Within DFT (r2SCAN), Ni1 Ru1 (space group Pmmn) is found to have a modulus of rigidity (G) of 143 GPa and a Young's modulus of elasticity of 363 GPa.